First-principles data

Compound; Space group; System; Theory; Remark; Result
C3H9ClPb; P2_1/m; at 4 GPa; HSE06+D3; -; calculated direct band gap 5.402 eV
strontium magnesium zinc germanide SrMgZn2Ge2; C2/m; -; BEEF-vdW; -; density of states N(E) averaged over approximately EF ± 0.4 eV 0.178 states/eV per atom
B2CaS6Si; P1; -; MACE-MPA-0 (machine-learned potential); -; frequency of the lowest Γ-point optical mode (negative values denote imaginary frequencies) 64.69 cm-1
niobium tin antimonide Nb12Sn3Sb; Pmmm; -; r2SCAN meta-GGA; -; calculated band gap 0.00 eV
CdNa4O12Si4Zn; C2; -; r2SCAN meta-GGA; -; "O 2p orbital occupancy per atom 5.2; centroid of the occupied O 2p PDOS (E_VBM = 0) -2.37 eV"
AgAsGa2Se2; I-4m2; -; r2SCAN with the gap of HSE06, with independent particles; -; "maximum principal long-wavelength index of refraction 2.92; single-oscillator energy E0 2.9 eV"
RuO2(100) (P4_2/mnm) contact on CaSnO3(100) (Pnma); -; -; r2SCAN+rVV10 with HSE06 band edges; this method failed a lab check: a barrier's change between two metals on one substrate; "Schottky barrier height for electrons 1.11 eV; Schottky barrier height for holes 3.10 eV"
Ga2Al2PSb3; C2; -; DFT (PBEsol); doubtful; "average ε∞ 13.76; long-wavelength index of refraction (isotropic average) 3.710"
Nb2Zn3Al3; Pmmm; -; r2SCAN meta-GGA; -; "free-carrier plasma frequency 4.84 eV; RMS Fermi velocity 7.27 ×10⁵ m/s; ρ0 × λ 16.9 ×10⁻¹⁶ Ω m²; lowest free-carrier plasma energy 4.78 eV; plasma frequency along the direction where it is highest 4.96 eV; ρλ product along the best axis 16.2 ×10⁻¹⁶ Ω m²"
lithium calcium tantalum oxide Li2CaTa2O7; I4/mmm; -; r2SCAN meta-GGA; -; compression modulus 122 GPa
zinc silicon arsenide; R3m; -; r2SCAN meta-GGA; -; "CIELAB lightness L* 64; color coordinate a* -1; color parameter b* -4; CIELAB chroma C* 4"
intermetallic CaCuGaAl2; I4mm; -; HSE06 hybrid DFT; -; ΔEf -0.39 eV per atom